Calculated properties

RbLiV2O6 (C2/c) by r2SCAN meta-GGA → E_hull 34 meV per atom, atomisation energy per atom 5.39 eV per atom, density 2.99 g/cm^3
BPSe4 (I222, no. 23) by r2SCAN+rVV10 → E_hull 65 meV per atom, atomisation energy per atom 3.54 eV per atom, density 3.95 g/cm^3
Ca2CmO4 (Pbam, no. 55) by r2SCAN meta-GGA → E_hull 20 meV per atom, atomisation energy per atom 5.87 eV per atom, density 6.51 g/cm^3, M_tot 0.00 μB per formula unit, formation energy per atom including spin-orbit coupling -3.149 eV per atom
C12H12N4O8P2Zn2 (P2_1/c, no. 14) by r2SCAN+rVV10 → E_hull 175 meV per atom, atomisation energy per atom 5.01 eV per atom, density 2.29 g/cm^3
TlRhVCl6 (P312, no. 149) by r2SCAN+U+rVV10 → E_hull 43 meV per atom, density 3.99 g/cm^3, formation energy per atom including spin-orbit coupling -1.134 eV per atom
C15H20Cl2NRh (P2_1/m, no. 11) by r2SCAN+rVV10 → E_hull 113 meV per atom, atomisation energy per atom 4.66 eV per atom, density 1.76 g/cm^3
Mn(SCN)2 (C2/m, no. 12) by r2SCAN+rVV10 → E_hull 268 meV per atom, atomisation energy per atom 5.03 eV per atom, density 2.33 g/cm^3
Ba2CaSi2O6 (R-3m, no. 166) by r2SCAN meta-GGA → E_hull 108 meV per atom, atomisation energy per atom 5.99 eV per atom, density 4.28 g/cm^3
C15HF11N2O2 (Cmc2_1, no. 36) by r2SCAN+rVV10 → E_hull 305 meV per atom, atomisation energy per atom 5.38 eV per atom, density 2.08 g/cm^3
C4H8Cl2GeO2 (C2/c, no. 15) by r2SCAN+rVV10 → E_hull 179 meV per atom, atomisation energy per atom 4.10 eV per atom, density 2.06 g/cm^3
Ba2BiSbO6 (Pn-3, no. 201) by r2SCAN meta-GGA → E_hull 6 meV per atom, atomisation energy per atom 4.83 eV per atom, density 7.39 g/cm^3, formation energy per atom including spin-orbit coupling -2.173 eV per atom
VP2O7 (P-1, no. 2) by r2SCAN+U → E_hull 0.0 meV per atom, density 2.97 g/cm^3
C9H12INO3 (P2_1, no. 4) by r2SCAN+rVV10 → E_hull 173 meV per atom, atomisation energy per atom 4.65 eV per atom, density 1.97 g/cm^3, formation energy per atom including spin-orbit coupling -0.335 eV per atom
CuPdO2 (Pmna) by r2SCAN meta-GGA → E_hull 0.0 meV per atom, atomisation energy per atom 4.13 eV per atom, density 7.25 g/cm^3
Ho3SbO3 (C2/m, no. 12) by r2SCAN meta-GGA (remark: 4f levels left out) → E_hull 37 meV per atom, density 8.72 g/cm^3, formation energy per atom including spin-orbit coupling -3.161 eV per atom
double perovskite Ca2ScTaO6 by r2SCAN meta-GGA → E_hull 0.0 meV per atom, atomisation energy per atom 6.82 eV per atom, density 5.48 g/cm^3, formation energy per atom including spin-orbit coupling -3.501 eV per atom
LiMgRhF6 (P4_2nm, no. 102) by r2SCAN meta-GGA → E_hull 0.0 meV per atom, atomisation energy per atom 4.37 eV per atom, density 4.19 g/cm^3
Sr2CuRuO6 (Cm) by r2SCAN meta-GGA → E_hull 31 meV per atom, atomisation energy per atom 4.98 eV per atom, density 6.08 g/cm^3
Sr2TiSnO6 (Fm-3m) by r2SCAN meta-GGA → E_hull 16 meV per atom, atomisation energy per atom 5.81 eV per atom, density 5.75 g/cm^3, formation energy per atom including spin-orbit coupling -2.949 eV per atom
pyrargyrite (Ag3SbS3) (R3c, no. 161) by r2SCAN meta-GGA → E_hull 9 meV per atom, atomisation energy per atom 3.07 eV per atom, density 5.63 g/cm^3, formation energy per atom including spin-orbit coupling -0.204 eV per atom [experimental value: density 5.85 g/cm³ (pyrargyrite, 298 K), formation enthalpy -141 kJ/mol (298 K, EMF)]
K8TiAs4 (Fd-3m) by r2SCAN+rVV10 → E_hull 0.0 meV per atom, atomisation energy per atom 2.53 eV per atom, density 2.50 g/cm^3
K2CoCl2F2 (C2/m, no. 12) by r2SCAN+U → E_hull 40 meV per atom, density 2.83 g/cm^3
C13H9IN2O2 (P-1, no. 2) by r2SCAN+rVV10 → E_hull 405 meV per atom, atomisation energy per atom 5.09 eV per atom, density 1.96 g/cm^3, formation energy per atom including spin-orbit coupling 0.026 eV per atom
Na2MgSiSe4 (I-4, no. 82) by r2SCAN+rVV10 → E_hull 32 meV per atom, atomisation energy per atom 3.55 eV per atom, density 3.31 g/cm^3